Task: estimate the r²SCAN+rVV10 result for Cs3AuO (space group P63/mmc).
Answer: magnetic moment 0.00 μB/formula unit

Task: estimate the r²SCAN+U result for Fe2OF4 (space group Cc).
Answer: total spin moment 0.00 μB per formula unit

Q: What does r²SCAN+rVV10 give for Sn4GeSiSe3S5 (space group P1)?
A: The total spin moment is 0.00 μB/formula unit.

Task: estimate the r2SCAN result for Cs2Co4Se3S (space group Amm2) (remark: another spin order may be lower).
Answer: net moment 9.97 μB/formula unit

Task: estimate the r2SCAN result for V2FePt3 (space group Cmmm).
Answer: magnetic moment 0.00 μB/formula unit

Q: What does LDA give for Fe2CoNi (space group P4/mmm)?
A: The total spin moment per formula unit is 4.62 μB.

Task: estimate the r2SCAN result for NaMn2CuAs2 (space group Pmmn).
Answer: total spin moment per formula unit 0.00 μB

Task: estimate the HSE06 result for Nb2Co7 (space group C2/m) (remark: another spin order may be lower).
Answer: total spin moment 11.02 μB/formula unit